{"compound": "tetragonal Ba3Fe2ZrTi2Ge2N6", "space_group": "P4/nmm", "method": "DFT (PBEsol)", "remark": "the magnetic order is undecided", "total spin moment [μB per formula unit]": 2.60}
{"compound": "ZrFeGe2", "space_group": "P4/nmm", "method": "DFT (r2SCAN)", "magnetic moment [μB per formula unit]": 0.00}
{"compound": "monoclinic VSbO5", "space_group": "P2/c", "method": "r²SCAN+rVV10", "net magnetic moment per formula unit [μB]": 0.00}
{"compound": "hexagonal Hf6FeP2", "space_group": "P-62m", "method": "DFT (r2SCAN)", "total spin moment [μB per formula unit]": 0.00}
{"compound": "rhombohedral FeIn2Se3S", "space_group": "R3m", "method": "r²SCAN+rVV10", "remark": "the magnetic order is undecided", "net magnetic moment [μB/formula unit]": 0.00}
{"compound": "monoclinic CoAl2Si", "space_group": "P21/m", "method": "DFT (r2SCAN)", "total spin moment [μB per formula unit]": 0.00}
{"compound": "tetragonal LaMg2TaO6", "space_group": "P42/n", "method": "DFT (r2SCAN)", "total spin moment [μB per formula unit]": 0.00}
{"compound": "tetragonal GdCo2B2C", "space_group": "I4/mmm", "method": "DFT (r2SCAN)", "net magnetic moment [μB/formula unit]": 0.00}
{"compound": "monoclinic Ba8Ca7La8Bi8CdO48", "space_group": "C2/m", "method": "r²SCANh", "magnetic moment [μB/formula unit]": 0.00}
{"compound": "Ti2Co4CuRh", "space_group": "P4/mmm", "method": "DFT (r2SCAN)", "remark": "doubtful; another spin order may be lower", "net magnetic moment per formula unit [μB]": 3.71}
{"compound": "orthorhombic HfVO4", "space_group": "Cmmm", "method": "DFT (PBE)", "remark": "other calculations of this phase find no net moment", "magnetic moment [μB per formula unit]": 1.00}
{"compound": "HfTaN3", "space_group": "R3c", "method": "DFT (r2SCAN)", "total magnetic moment [μB/formula unit]": 0.00}